First-principles data

| crystal | space group | method | remark | total magnetic moment [μB per formula unit] |
|---|---|---|---|---|
| 2H-TaS2 | - | rev-vdW-DF2 | - | 0.00 |
| La2NiO3F2 | Cccm | r2SCAN+U | - | 0.00 |
| RuZn5 | P-62m | DFT-PBEsol | - | 0.00 |
| NaCuH3 | Pm-3m | DFT-PBEsol | - | 0.00 |
| SrTeSe3 | P212121 | r2SCAN+rVV10 | - | 0.00 |
| K3AgAl4O8 | P21 | r2SCAN+rVV10 | - | 0.00 |
| VWS2Te2 | P-6m2 | r2SCAN+rVV10 | another spin order may be lower | 1.13 |
| G-phase Ta6Fe16Si7 | Fm-3m | DFT-r2SCAN | the magnetic order is undecided | 27.54 |
| UHg2 | P6/mmm | DFT (LDA) | other calculations of this phase find no net moment | 3.05 |
| Co2FeAl | P4/mmm | r2SCAN+SOC | - | 5.01 |
| V2TiReS8 | Pmm2 | optB86b-vdW | another spin order may be lower | 1.16 |
| Li3MnBi2 | I-42d | r2SCAN+rVV10 | - | 4.00 |
| LiCoZr2F11 | C2/m | DFT-r2SCAN | another spin order may be lower | 3.0 |
| K2La5In2Te6 | P-3m1 | DFT-PBEsol | - | 0.00 |
| VMnRuCo | F-43m | PBEsol+SOC | - | 4.76 |
| HfIrCoAl | F-43m | DFT-HSE06 | other calculations of this phase find no net moment | 1.0 |
| C18H12F4MnN2O6 | P-1 | r2SCAN+rVV10 | - | 5.00 |
| CsCrP2S7 | C2 | DFT-PBE | - | 0.00 |
| K2AgYbCl6 | R-3m | r2SCAN+rVV10 | - | 0.00 |
| Mg2Mn2SnSb | P4mm | DFT-r2SCAN | - | 0.00 |
| AlTcSi23O47 | P1 | DFT-r2SCAN | the magnetic order is undecided | 4.00 |
| Lu3Zn4 | I4/mmm | DFT-r2SCAN | - | 0.00 |
| VAlN2 | P-4m2 | DFT (LDA) | another spin order may be lower | 1.21 |
| CsCl-type CoSi | Pm-3m | DFT-PBEsol | - | 0.51 |